HSE06 + SOC run on Ca₄Te₂SeS in P2/m, No. 10 finished: S (undoped, 900 K) = -286 μV K⁻¹
r²SCAN+rVV10 run on Sn₆SbSe₃S₂ in C2/m, No. 12 finished: mean energy of the filled antimony 5p states measured from the Fermi level = -3.01 eV, selenium 4p occupation number per atom = 4.5, mean energy of the filled selenium 4p states measured from the Fermi level = -3.41 eV, sulfur 3p occupation number per atom = 4.6, mean energy of the filled sulfur 3p states measured from the Fermi level = -3.51 eV
r2SCAN run on Cu₃Pd₁₂Ni in P4/mmm, No. 123 finished: μ_0M_s = 0.16 T
r2SCAN run on (010) Al₅Ru₆Cr surface in Cmmm, No. 65, Ru₂Al₂ termination above CrRu₂Al finished: isotropic surface stress f (tensile positive) = 2.3 N/m
r2SCAN run on Zn₃AgY in Cmcm, No. 63 finished: wavelength of the reflectance dip = 430 nm, reflectivity at the dip = 38 %
PBEsol run on BaPdTe in I41md finished: compression modulus = 60 GPa
r2SCAN run on SrCO₃ in R3m, No. 160, ε_[11̄00] = +2%, uniaxial finished: strain averaged over the two transverse directions = -0.672 %
r²SCAN with HSE06 band edges run on TiO₂(B) in C2/m, No. 12, native oxygen interstitial, defect formation energy minimized over growth conditions finished: defect formation energy at mid-gap = 2.40 eV
r2SCAN run on Zn₄IrNi₃ in Pmmm, No. 47 finished: G = 74.5 GPa, Young's modulus of elasticity = 197 GPa, negative ratio of transverse to axial strain = 0.32, crystal density = 10.8 g/cm3, inverse volume compressibility = 185 GPa, universal elastic anisotropy index = 2.4
PET-OMAD-S (machine-learned potential) run on (001) AlGaP₂ surface in P2₁/m, No. 11, 6.4-Å-thick slab finished: surface formation energy = 0.89 J/m2
r²SCAN+rVV10 run on InSiTe₃(0001) (P3̄1m) with a PaN(111) (Fm3̄m) overlayer (remark: this method failed a lab check: work of separation) finished: work of separation per unit area = 2.06 J/m2
SOGGA11 run on SnCoIrMn in F4̄3m, No. 216 (remark: without LO-TO splitting) finished: highest optical phonon frequency at Γ = 200 cm^-1